{"formula": "Pd9Y2La", "sg": "P4/mmm, no. 123", "xc": "r2SCAN", "ħω_p [eV]": 4.09, "√⟨v_F²⟩ [×10⁵ m/s]": 6.66, "figure of merit ρ0λ [×10⁻¹⁶ Ω m²]": 20.3, "smallest intraband plasma frequency [eV]": 3.55, "maximum plasma frequency [eV]": 4.33, "product of resistivity and electron mean free path along the most favourable axis [×10⁻¹⁶ Ω m²]": 18.0}
{"formula": "Sn3AlZn4Sr2", "sg": "P-4m2, no. 115", "xc": "r2SCAN", "ħω_p [eV]": 4.30, "√⟨v_F²⟩ [×10⁵ m/s]": 8.51, "figure of merit ρ0λ [×10⁻¹⁶ Ω m²]": 25.0, "smallest intraband plasma frequency [eV]": 1.70, "maximum plasma frequency [eV]": 5.12, "product of resistivity and electron mean free path along the most favourable axis [×10⁻¹⁶ Ω m²]": 18.1}
{"formula": "BiSnIn4", "sg": "Pmmn, no. 59", "xc": "r2SCAN", "ħω_p [eV]": 6.32, "√⟨v_F²⟩ [×10⁵ m/s]": 9.81, "figure of merit ρ0λ [×10⁻¹⁶ Ω m²]": 12.9, "smallest intraband plasma frequency [eV]": 6.06, "maximum plasma frequency [eV]": 6.62, "product of resistivity and electron mean free path along the most favourable axis [×10⁻¹⁶ Ω m²]": 12.3}
{"formula": "Y3Ni3Ga", "sg": "Cmcm", "xc": "r2SCAN", "ħω_p [eV]": 2.97, "√⟨v_F²⟩ [×10⁵ m/s]": 2.95, "figure of merit ρ0λ [×10⁻¹⁶ Ω m²]": 18.4, "smallest intraband plasma frequency [eV]": 2.50, "maximum plasma frequency [eV]": 3.73, "product of resistivity and electron mean free path along the most favourable axis [×10⁻¹⁶ Ω m²]": 13.4}
{"formula": "Sr2PtZn3Ge4", "sg": "P-4m2", "xc": "r2SCAN", "ħω_p [eV]": 4.73, "√⟨v_F²⟩ [×10⁵ m/s]": 7.16, "figure of merit ρ0λ [×10⁻¹⁶ Ω m²]": 17.4, "smallest intraband plasma frequency [eV]": 3.19, "maximum plasma frequency [eV]": 5.34, "product of resistivity and electron mean free path along the most favourable axis [×10⁻¹⁶ Ω m²]": 13.7}
{"formula": "GaSr4Ge3", "sg": "Pmm2, no. 25", "xc": "r2SCAN", "ħω_p [eV]": 2.22, "√⟨v_F²⟩ [×10⁵ m/s]": 4.63, "figure of merit ρ0λ [×10⁻¹⁶ Ω m²]": 49.7, "smallest intraband plasma frequency [eV]": 0.49, "maximum plasma frequency [eV]": 2.95, "product of resistivity and electron mean free path along the most favourable axis [×10⁻¹⁶ Ω m²]": 28.4}
{"formula": "SnCuNiY", "sg": "F-43m, no. 216", "xc": "r2SCAN", "ħω_p [eV]": 3.83, "√⟨v_F²⟩ [×10⁵ m/s]": 5.05, "figure of merit ρ0λ [×10⁻¹⁶ Ω m²]": 17.4}
{"formula": "Cu2IrNiSc4", "sg": "R-3m, no. 166", "xc": "r2SCAN", "ħω_p [eV]": 4.60, "√⟨v_F²⟩ [×10⁵ m/s]": 4.89, "figure of merit ρ0λ [×10⁻¹⁶ Ω m²]": 12.0, "smallest intraband plasma frequency [eV]": 4.52, "maximum plasma frequency [eV]": 4.75, "product of resistivity and electron mean free path along the most favourable axis [×10⁻¹⁶ Ω m²]": 11.4}
{"formula": "SrAgAl", "sg": "P21/c", "xc": "r2SCAN", "ħω_p [eV]": 2.91, "√⟨v_F²⟩ [×10⁵ m/s]": 4.39, "figure of merit ρ0λ [×10⁻¹⁶ Ω m²]": 28.8, "smallest intraband plasma frequency [eV]": 2.41, "maximum plasma frequency [eV]": 3.34, "product of resistivity and electron mean free path along the most favourable axis [×10⁻¹⁶ Ω m²]": 23.9}
{"formula": "Co2FeSe4", "sg": "C2/m", "xc": "r2SCAN", "ħω_p [eV]": 1.31, "√⟨v_F²⟩ [×10⁵ m/s]": 2.13, "figure of merit ρ0λ [×10⁻¹⁶ Ω m²]": 66.3, "smallest intraband plasma frequency [eV]": 1.03, "maximum plasma frequency [eV]": 1.66, "product of resistivity and electron mean free path along the most favourable axis [×10⁻¹⁶ Ω m²]": 45.3}
{"formula": "In6ZrSc", "sg": "P4/mmm, no. 123", "xc": "r2SCAN", "ħω_p [eV]": 4.86, "√⟨v_F²⟩ [×10⁵ m/s]": 7.59, "figure of merit ρ0λ [×10⁻¹⁶ Ω m²]": 17.9, "smallest intraband plasma frequency [eV]": 4.73, "maximum plasma frequency [eV]": 5.11, "product of resistivity and electron mean free path along the most favourable axis [×10⁻¹⁶ Ω m²]": 17.6}
{"formula": "CuAg2S2", "sg": "Immm, no. 71", "xc": "r2SCAN", "ħω_p [eV]": 3.51, "√⟨v_F²⟩ [×10⁵ m/s]": 5.05, "figure of merit ρ0λ [×10⁻¹⁶ Ω m²]": 22.7, "smallest intraband plasma frequency [eV]": 1.30, "maximum plasma frequency [eV]": 4.44, "product of resistivity and electron mean free path along the most favourable axis [×10⁻¹⁶ Ω m²]": 15.1}
{"formula": "Mg3Pt2Ge2", "sg": "Pbcm", "xc": "r2SCAN", "ħω_p [eV]": 3.06, "√⟨v_F²⟩ [×10⁵ m/s]": 5.31, "figure of merit ρ0λ [×10⁻¹⁶ Ω m²]": 29.8, "smallest intraband plasma frequency [eV]": 2.37, "maximum plasma frequency [eV]": 3.95, "product of resistivity and electron mean free path along the most favourable axis [×10⁻¹⁶ Ω m²]": 18.7}
{"formula": "Cu2YSe3", "sg": "C2/m, no. 12", "xc": "r2SCAN", "ħω_p [eV]": 1.99, "√⟨v_F²⟩ [×10⁵ m/s]": 2.38, "figure of merit ρ0λ [×10⁻¹⁶ Ω m²]": 31.1, "smallest intraband plasma frequency [eV]": 1.31, "maximum plasma frequency [eV]": 2.77, "product of resistivity and electron mean free path along the most favourable axis [×10⁻¹⁶ Ω m²]": 16.3}
{"formula": "SrCa2Pd", "sg": "Cmcm", "xc": "r2SCAN", "ħω_p [eV]": 2.55, "√⟨v_F²⟩ [×10⁵ m/s]": 4.09, "figure of merit ρ0λ [×10⁻¹⁶ Ω m²]": 33.0, "smallest intraband plasma frequency [eV]": 2.20, "maximum plasma frequency [eV]": 2.89, "product of resistivity and electron mean free path along the most favourable axis [×10⁻¹⁶ Ω m²]": 26.1}
{"formula": "Sn3IrLa", "sg": "I4mm, no. 107", "xc": "r2SCAN", "ħω_p [eV]": 3.22, "√⟨v_F²⟩ [×10⁵ m/s]": 5.67, "figure of merit ρ0λ [×10⁻¹⁶ Ω m²]": 27.7, "smallest intraband plasma frequency [eV]": 3.08, "maximum plasma frequency [eV]": 3.49, "product of resistivity and electron mean free path along the most favourable axis [×10⁻¹⁶ Ω m²]": 22.1}
{"formula": "CuPtNi", "sg": "P4/nmm, no. 129", "xc": "r2SCAN", "ħω_p [eV]": 6.24, "√⟨v_F²⟩ [×10⁵ m/s]": 5.81, "figure of merit ρ0λ [×10⁻¹⁶ Ω m²]": 8.52, "smallest intraband plasma frequency [eV]": 5.79, "maximum plasma frequency [eV]": 6.46, "product of resistivity and electron mean free path along the most favourable axis [×10⁻¹⁶ Ω m²]": 7.46}
{"formula": "Pd2NdGe2", "sg": "I4/mmm, no. 139", "xc": "r2SCAN", "ħω_p [eV]": 5.45, "√⟨v_F²⟩ [×10⁵ m/s]": 6.84, "figure of merit ρ0λ [×10⁻¹⁶ Ω m²]": 11.9, "smallest intraband plasma frequency [eV]": 4.65, "maximum plasma frequency [eV]": 6.76, "product of resistivity and electron mean free path along the most favourable axis [×10⁻¹⁶ Ω m²]": 8.30}
{"formula": "CoCaP", "sg": "C2/m, no. 12", "xc": "r2SCAN", "ħω_p [eV]": 1.95, "√⟨v_F²⟩ [×10⁵ m/s]": 2.51, "figure of merit ρ0λ [×10⁻¹⁶ Ω m²]": 34.5, "smallest intraband plasma frequency [eV]": 1.30, "maximum plasma frequency [eV]": 2.44, "product of resistivity and electron mean free path along the most favourable axis [×10⁻¹⁶ Ω m²]": 24.3}
{"formula": "Au3Pd4V2", "sg": "C2/m, no. 12", "xc": "r2SCAN", "ħω_p [eV]": 2.95, "√⟨v_F²⟩ [×10⁵ m/s]": 2.86, "figure of merit ρ0λ [×10⁻¹⁶ Ω m²]": 18.0, "smallest intraband plasma frequency [eV]": 2.09, "maximum plasma frequency [eV]": 3.48, "product of resistivity and electron mean free path along the most favourable axis [×10⁻¹⁶ Ω m²]": 14.2}
{"formula": "Ag2Mg2Sc", "sg": "Cmmm, no. 65", "xc": "r2SCAN", "ħω_p [eV]": 5.42, "√⟨v_F²⟩ [×10⁵ m/s]": 7.05, "figure of merit ρ0λ [×10⁻¹⁶ Ω m²]": 12.4, "smallest intraband plasma frequency [eV]": 5.16, "maximum plasma frequency [eV]": 5.63, "product of resistivity and electron mean free path along the most favourable axis [×10⁻¹⁶ Ω m²]": 11.7}
{"formula": "SnPt2Ba2", "sg": "C2/c, no. 15", "xc": "r2SCAN", "ħω_p [eV]": 2.46, "√⟨v_F²⟩ [×10⁵ m/s]": 3.14, "figure of merit ρ0λ [×10⁻¹⁶ Ω m²]": 28.0, "smallest intraband plasma frequency [eV]": 2.08, "maximum plasma frequency [eV]": 2.84, "product of resistivity and electron mean free path along the most favourable axis [×10⁻¹⁶ Ω m²]": 22.9}
{"formula": "MoTiS3", "sg": "P2_1/m, no. 11", "xc": "r2SCAN", "ħω_p [eV]": 2.46, "√⟨v_F²⟩ [×10⁵ m/s]": 3.32, "figure of merit ρ0λ [×10⁻¹⁶ Ω m²]": 28.5, "smallest intraband plasma frequency [eV]": 2.00, "maximum plasma frequency [eV]": 2.70, "product of resistivity and electron mean free path along the most favourable axis [×10⁻¹⁶ Ω m²]": 24.3}
{"formula": "SrPt2AlSn", "sg": "P4/nmm", "xc": "r2SCAN", "ħω_p [eV]": 4.79, "√⟨v_F²⟩ [×10⁵ m/s]": 5.74, "figure of merit ρ0λ [×10⁻¹⁶ Ω m²]": 12.8, "smallest intraband plasma frequency [eV]": 3.34, "maximum plasma frequency [eV]": 5.37, "product of resistivity and electron mean free path along the most favourable axis [×10⁻¹⁶ Ω m²]": 10.1}
{"formula": "La4Sb2N", "sg": "I4/mmm", "xc": "r2SCAN+rVV10", "ħω_p [eV]": 2.82, "√⟨v_F²⟩ [×10⁵ m/s]": 3.82, "figure of merit ρ0λ [×10⁻¹⁶ Ω m²]": 25.9, "smallest intraband plasma frequency [eV]": 2.33, "maximum plasma frequency [eV]": 3.04, "product of resistivity and electron mean free path along the most favourable axis [×10⁻¹⁶ Ω m²]": 23.2}
{"formula": "Sr8Si11", "sg": "Imm2", "xc": "r2SCAN", "ħω_p [eV]": 1.85, "√⟨v_F²⟩ [×10⁵ m/s]": 2.60, "figure of merit ρ0λ [×10⁻¹⁶ Ω m²]": 41.8, "smallest intraband plasma frequency [eV]": 1.05, "maximum plasma frequency [eV]": 2.22, "product of resistivity and electron mean free path along the most favourable axis [×10⁻¹⁶ Ω m²]": 31.6}
{"formula": "IrYGe2", "sg": "Immm, no. 71", "xc": "r2SCAN", "ħω_p [eV]": 3.24, "√⟨v_F²⟩ [×10⁵ m/s]": 5.21, "figure of merit ρ0λ [×10⁻¹⁶ Ω m²]": 26.2, "smallest intraband plasma frequency [eV]": 2.30, "maximum plasma frequency [eV]": 4.53, "product of resistivity and electron mean free path along the most favourable axis [×10⁻¹⁶ Ω m²]": 13.4}
{"formula": "TaV5Pt2", "sg": "P-4m2", "xc": "r2SCAN", "ħω_p [eV]": 2.56, "√⟨v_F²⟩ [×10⁵ m/s]": 2.02, "figure of merit ρ0λ [×10⁻¹⁶ Ω m²]": 16.5, "smallest intraband plasma frequency [eV]": 2.45, "maximum plasma frequency [eV]": 2.75, "product of resistivity and electron mean free path along the most favourable axis [×10⁻¹⁶ Ω m²]": 14.3}
{"formula": "WSr2N3", "sg": "C2/c, no. 15", "xc": "r2SCAN", "ħω_p [eV]": 0.62, "√⟨v_F²⟩ [×10⁵ m/s]": 1.18, "figure of merit ρ0λ [×10⁻¹⁶ Ω m²]": 171, "smallest intraband plasma frequency [eV]": 0.40, "maximum plasma frequency [eV]": 0.78, "product of resistivity and electron mean free path along the most favourable axis [×10⁻¹⁶ Ω m²]": 115}
{"formula": "Sn2Rh2Ba", "sg": "Fddd, no. 70", "xc": "r2SCAN", "ħω_p [eV]": 2.72, "√⟨v_F²⟩ [×10⁵ m/s]": 3.21, "figure of merit ρ0λ [×10⁻¹⁶ Ω m²]": 24.3, "smallest intraband plasma frequency [eV]": 2.54, "maximum plasma frequency [eV]": 3.03, "product of resistivity and electron mean free path along the most favourable axis [×10⁻¹⁶ Ω m²]": 22.0}
{"formula": "ZnAg2Ca", "sg": "Cmcm, no. 63", "xc": "r2SCAN", "ħω_p [eV]": 5.08, "√⟨v_F²⟩ [×10⁵ m/s]": 7.43, "figure of merit ρ0λ [×10⁻¹⁶ Ω m²]": 15.3, "smallest intraband plasma frequency [eV]": 4.74, "maximum plasma frequency [eV]": 5.54, "product of resistivity and electron mean free path along the most favourable axis [×10⁻¹⁶ Ω m²]": 12.5}
{"formula": "VTa2Te2Se4", "sg": "P3m1, no. 156", "xc": "r2SCAN+rVV10", "ħω_p [eV]": 1.51, "√⟨v_F²⟩ [×10⁵ m/s]": 2.53, "figure of merit ρ0λ [×10⁻¹⁶ Ω m²]": 60.2, "smallest intraband plasma frequency [eV]": 0.25, "maximum plasma frequency [eV]": 1.84, "product of resistivity and electron mean free path along the most favourable axis [×10⁻¹⁶ Ω m²]": 40.7}